MnCrAsO6 [P42nm]; r2SCAN+U; Vzz at the Mn nucleus -0.82 ×10²¹ V/m²; Mn-site field-gradient asymmetry parameter 0.87; size of the Mn NMR quadrupolar coupling CQ 6.51 MHz; Mn NQR frequency ν_NQR (highest line) 1.76 MHz; Vzz at the Cr nucleus 0.67 ×10²¹ V/m²; Cr-site field-gradient asymmetry parameter 0.64
CsKPdBr4 [Pmmm]; r2SCAN+rVV10; Vzz at the Cs nucleus -3.25 ×10²¹ V/m²; Cs-site field-gradient asymmetry parameter 0.78; size of the Cs NMR quadrupolar coupling CQ 0.270 MHz; Cs NQR frequency ν_NQR (highest line) 0.054 MHz; Vzz at the K nucleus -0.64 ×10²¹ V/m²; K-site field-gradient asymmetry parameter 0.61
BaY3F11 [Pmma]; DFT (r2SCAN); Vzz at the Ba nucleus 5.83 ×10²¹ V/m²; Ba-site field-gradient asymmetry parameter 0.81; size of the Ba NMR quadrupolar coupling CQ 33.3 MHz; Ba NQR frequency ν_NQR (highest line) 18.4 MHz
Na2CaIrCl8 [P2/m]; r2SCAN+rVV10; Vzz at the Na nucleus 0.63 ×10²¹ V/m²; Na-site field-gradient asymmetry parameter 0.44; size of the Na NMR quadrupolar coupling CQ 1.60 MHz; Na NQR frequency ν_NQR (highest line) 0.823 MHz; Vzz at the Ca nucleus -4.95 ×10²¹ V/m²; Ca-site field-gradient asymmetry parameter 0.74